We ran r2SCAN+rVV10 on Sr₃AsN (Pnma, #62) and found that its C_v(50 K) is 47.5 J/(mol K), its C_v(100 K) is 84.0 J/(mol K), its C_v(200 K) is 109.0 J/(mol K), its C_v(298 K) is 117.0 J/(mol K), its C_v(600 K) is 122.5 J/(mol K) and its C_v(1000 K) is 124.0 J/(mol K).
When Ga₂TeS₄ (I4/m, #87) is calculated with r2SCAN+rVV10, the C_v(50 K) is 44.8 J/(mol K), the C_v(100 K) is 92.4 J/(mol K), the C_v(200 K) is 140.7 J/(mol K), the C_v(298 K) is 157.5 J/(mol K), the C_v(600 K) is 170.1 J/(mol K) and the C_v(1000 K) is 172.9 J/(mol K).